DFT results

When ScSeS in P21 is calculated with r2SCAN meta-GGA, the energy above hull is 119 meV/atom, the cohesive energy is 4.82 eV/atom, the states at Fermi level is 0.06 per eV per atom, the unenhanced Sommerfeld coefficient is 0.45 mJ/(mol K²) and the density is 4.13 g/cm³.